Computed values

According to r²SCAN, ScRu2Ga (space group P4/mmm) has a number of electrons in occupied 3d states per Sc atom of 1.8, an occupied Sc 3d band center relative to the Fermi level of -1.81 eV, a number of electrons in occupied 4d states per Ru atom of 7.5, an occupied Ru 4d band center relative to the Fermi level of -1.81 eV, a number of electrons in occupied 4s states per Ga atom of 1.1 and an occupied Ga 4s band center relative to the Fermi level of -7.00 eV.

According to r²SCAN, titanium tin nitride (Ti6Sn2N) (space group No. 225) has an EFG Vzz (Ti) of -7.58 ×10²¹ V/m², an EFG asymmetry parameter η at the Ti site of 0.00, a magnitude of the Ti quadrupole coupling constant of 45.3 MHz, a highest NQR transition frequency for Ti of 9.71 MHz, an EFG Vzz (Sn) of 0.02 ×10²¹ V/m² and an EFG Vzz (N) of -0.22 ×10²¹ V/m².

At the r²SCAN level, ScPt2Ge (space group Cmcm) shows an electronic density of states N(EF) with SO coupling of 0.28 per eV per atom.

At the r²SCAN level, hafnium zirconium oxide (Hf5ZrO6) (space group No. 174) (under +4.5% shear between [1-100] and [0001]) shows an average nearest-neighbor distance of 2.145 Å, a minimum first-shell distance around Zr of 2.216 Å and a maximum first-shell bond length around zirconium of 2.314 Å.